Calculated properties

MnRhTiSe4 (space group Cm) (evaluated at temperature T = 600 K) was studied in DFT (r2SCAN), where its median mean free path of heat-carrying phonons equals 5.2 nm, its median speed of heat-carrying phonons equals 2.1 km s⁻¹ and its median τph (heat carriers) equals 2.2 ps.
Tl2ThI2Br4 (space group C2/m) was studied in r²SCAN+rVV10, where its main component Vzz of the EFG tensor at Tl equals -4.03 ×10²¹ V/m², its ηQ(Tl) equals 0.36, its main component Vzz of the EFG tensor at Th equals 12.8 ×10²¹ V/m², its ηQ(Th) equals 0.94, its Th quadrupolar coupling constant CQ (absolute value) equals 960 MHz and its Th NQR frequency ν_NQR (highest line) equals 257 MHz.
Sr2MgP2 (space group Cmc21) was studied in r²SCAN+rVV10, where its maximum phonon wavenumber equals 375 1/cm, its highest Γ-point LO phonon wavenumber equals 375 1/cm, its mean phonon frequency equals 185 1/cm, its Debye temperature θD from the average phonon frequency equals 355 K, its largest phonon band gap equals 18 1/cm and its vibrational energy at 0 K equals 34.4 meV atom⁻¹.
Mg3Ni6Ga2 (space group Im-3m) was studied in DFT (r2SCAN), where its plasma frequency ωp equals 3.69 eV, its Fermi-surface rms average of vF equals 3.89 ×10⁵ m/s and its ρλ equals 14.8 ×10⁻¹⁶ Ω m².